KV4O10 (space group Cmcm)
functional: r2SCAN+U
unit cell volume: 796.8 Å³
number of formula units Z: 4